Computed values

1. MgF2(100) (P42/mnm) on top of GaP(110) (F-43m): r2SCAN+rVV10 work of separation 0.50 J/m², shortest distance across 1.95 Å, interface dipole -0.53 eV
2. Na2Cr2AsSe6 in C2/m, monoclinic: r2SCAN mean electron mass 1.80 m_e
3. Rb2Bi(IO3)5 in Aem2, orthorhombic: r2SCAN hole mass (along c) 2.3 m_e, hole mass (along b) 2.7 m_e, hole mass (along a) 5.3 m_e
4. a-HfSiO4 with a crystalline PtRu overlayer: r2SCAN with HSE06 band edges (remark: a learned potential made the glass; doubtful) hole barrier 3.54 eV
5. Tl2PbMnBr6 in R-3, rhombohedral: r2SCAN+U+rVV10 electrons per atom (filled shells, Tl 6s) 2.0, band centre from the valence band top (filled shells, Tl 6s) -3.65 eV, electrons per atom (filled shells, Tl 6p) 0.8, electrons per atom (filled shells, Pb 6s) 2.0, band centre from the valence band top (filled shells, Pb 6s) -6.63 eV, electrons per atom (filled shells, Pb 6p) 1.4
6. KCrV2O7 in P2/c: r2SCAN+U electrons per atom (filled shells, O 2p) 4.8, band centre from the valence band top (filled shells, O 2p) -3.29 eV
7. Cd2Ir2Al3Sn in Cm, monoclinic: PET-MAD-S 1.6 (machine-learned potential) volume 18.1 Å³/atom
8. ZrNbV2Ge2 in P4mm: TM (remark: doubtful: the cell isn't fully relaxed) density of states within about 0.2 eV of the Fermi level 0.431 states/eV per atom
9. Ni2Cu3Al3 in P-62m: r2SCAN states at the Fermi level 0.29 per eV per atom
10. Nd11Au4In9 in Cmmm: r2SCAN (remark: 4f levels left out) theoretical band gap 0.00 eV
11. Y2Pd3Al5 in Ibam, orthorhombic: r2SCAN colour CIELAB (L*) 76, colour CIELAB (a*) 0.00, colour CIELAB (b*) 7, colour CIELAB (C*) 7
12. SrMg2(PO4)2 in P-3, trigonal, at 300 kelvin: r2SCAN isochoric heat capacity 1.93 MJ/(m³ K)